Calculated properties

r2SCAN predicts that CoFe₂V in P4/mmm has a N(EF) of 0.94 per eV per atom.

r2SCAN predicts that Ta2PdPt in Cmmm has a N(EF) of 0.63 per eV per atom.